r2SCAN meta-GGA run on Ca3Au3Ga8 (space group C2/m) finished: DOS at the Fermi level (SOC included) = 0.27 per eV per atom
r2SCAN meta-GGA run on HfTiMn (space group Imma) finished: 5d-projected local density of states at the Fermi level per eV per hafnium atom = 0.59, 3d-projected local density of states at the Fermi level per eV per titanium atom = 1.18, 3d-projected local density of states at the Fermi level per eV per manganese atom = 0.90
r2SCAN and r2SCAN+rVV10 run on Ag2CdSiTeSe3 (space group Cm) (remark: signs depend on the cell's orientation) finished: Pockels coefficient r13 = -4.10 pm/V, Pockels coefficient r51 = -3.88 pm/V, Pockels coefficient r11 = -2.44 pm/V, Pockels coefficient r23 = 2.13 pm/V, Pockels coefficient r42 = 1.79 pm/V, Pockels coefficient r53 = -1.50 pm/V
HSE06 hybrid DFT run on Rb(NH3)2Se (space group C2/c) finished: calculated energy gap = 0.00 eV
r2SCAN meta-GGA run on Sc3Rh4Ga (space group R-3m) finished: E_f = -1.04 eV/atom
r2SCAN+DMFT at 600 K with a fixed double counting run on MnCoNi2Si2 (space group P-3m1), double counting: fixed, kelvin: 600 finished: relative DMFT spectral weight of the magnetic ions at the poorer gap edge (taken as 0 for no gap or a gap set by a wide band) = 0.00 %
r2SCAN+U run on (11-20)-oriented CaTiMo(AsO4)3 surface (space group R3c) finished: surface ionization potential = 6.72 eV
r2SCAN+U run on LaPuO5 (space group C2/c) finished: E_f = -2.88 eV/atom